r2SCAN meta-GGA run on PtGaCrO6 in P42nm finished: net moment = 1.00 μB/formula unit
DFT (PBEsol) run on Ni4CoFe5 in P4/mmm (remark: another spin order may be lower) finished: net moment = 16.48 μB/formula unit
r2SCAN meta-GGA run on CeTeCl in P4/nmm (remark: other calculations of this phase find no net moment) finished: net moment = 1.00 μB/formula unit
r2SCAN meta-GGA run on In2Ni3Si3O12 in Pnma finished: net moment = 0.00 μB/formula unit
r2SCAN meta-GGA run on Ag3RbCs4F12 in I4/mmm finished: net moment = 2.0 μB/formula unit
r2SCAN meta-GGA run on Zn6Au2Mn in C2/m finished: net moment = 0.00 μB/formula unit
r²SCAN+rVV10 run on Cu2PbSiS4 in Ama2 finished: net moment = 0.00 μB/formula unit
r2SCAN meta-GGA run on IrNi2Cu2 in I4/mmm (remark: another spin order may be lower) finished: net moment = 1.61 μB/formula unit
HSE06 hybrid DFT run on GaKTe2 in I-42d finished: net moment = 0.00 μB/formula unit
r2SCAN meta-GGA run on BeZnSnGeAs4 in I-4 finished: net moment = 0.00 μB/formula unit
r2SCAN meta-GGA run on C40 NbSi2 in P6222 finished: net moment = 0.00 μB/formula unit
DFT (PBEsol) run on CrHf3N4 in R-3m (remark: another spin order may be lower) finished: net moment = 1.84 μB/formula unit
r2SCAN meta-GGA run on Ni2Fe4Pd in P-1 (remark: another spin order may be lower) finished: net moment = 13.46 μB/formula unit
r²SCAN+rVV10 run on ZrSm2N2S2 in R-3m (remark: 4f moments left out) finished: net moment = 0.00 μB/formula unit
v2-sregTM run on NiTa2O6 in Cmmm (remark: not the ground state) finished: net moment = 2.00 μB/formula unit
r²SCAN+rVV10 run on AlVO3 in R3c finished: net moment = 2.0 μB/formula unit
r²SCAN+rVV10 run on Sr3Li4Ge2As2 in Immm finished: net moment = 0.00 μB/formula unit
vdW-DF3-opt2 run on KCu2Sb in C2/m finished: net moment = 0.00 μB/formula unit
r2SCAN meta-GGA run on GdNi2Si2 in I4/mmm finished: net moment = 0.00 μB/formula unit
r2SCAN meta-GGA run on ZnTi2C in P63/mmc finished: net moment = 0.00 μB/formula unit
HSE06 hybrid DFT run on AlGaAg2S4 in I-4 finished: net moment = 0.00 μB/formula unit
r2SCAN meta-GGA run on antifluorite Ca2Si finished: net moment = 0.00 μB/formula unit
r²SCANh run on YAP (AlYO3) finished: net moment = 0.00 μB/formula unit
r2SCAN meta-GGA run on InNi2Dy4Ge4 in C2/m (remark: 4f moments left out) finished: net moment = 0.00 μB/formula unit